CoGeRuO6 [P-31c], at 300 K by r²SCAN+U (remark: metallic, and in good metals electrons carry most of the heat; the lattice part leaves out scattering by electrons, so may be too high) => κ_L ∥ a (within one 100 nm grain) 6.2 W/m·K, b-axis lattice thermal conductivity of a single 100 nm grain 6.2 W/m·K, intragrain lattice thermal conductivity along c for a grain size of 100 nm 4.5 W/m·K
Ca3CuIrO6 [C2/c, monoclinic], temperature: 600 K by r2SCAN => κ_L ∥ a (within one 100 nm grain) 1.9 W/m·K, b-axis lattice thermal conductivity of a single 100 nm grain 1.2 W/m·K, intragrain lattice thermal conductivity along c for a grain size of 100 nm 1.9 W/m·K